First-principles data

- I$_{6}$InK$_{2}$Sb (space group No. 146): GGA-PBEsol volume of the unit cell (hexagonal axes, Z = 3) 1326 Å³, volume per atom 44.21 Å³
- BaSn$_{2}$Te$_{3}$ (space group No. 12): r2SCAN meta-GGA volume of the conventional unit cell 435.4 Å³, number of formula units Z 2, volume per atom 36.28 Å³
- EuPd$_{2}$Si$_{2}$ (space group No. 139): vdW-DF2 unit cell volume 196.9 Å³, number of atoms in the cell 10, volume per atom 19.69 Å³
- lithium zinc antimonide (space group No. 129): GGA-PBEsol cell volume 120.6 Å³, number of atoms in the cell 6, volume per atom 20.10 Å³
- H$_{2}$SiSr$_{3}$ (space group No. 63): GGA-PBEsol unit-cell volume (Z = 4) 586.1 Å³, volume per atom 24.42 Å³
- Au$_{7}$CsY$_{2}$ (space group No. 166): r2SCAN meta-GGA cell volume V (hexagonal axes) 836.1 Å³, number of formula units Z 3
- zinc-blende aluminum phosphide (space group No. 216): optB86b-vdW unit cell volume (Z = 4) 165.5 Å³
- BaGeHIn (space group No. 156): HSE06 hybrid DFT unit cell volume 95.36 Å³, number of atoms in the cell 4, volume per atom 23.84 Å³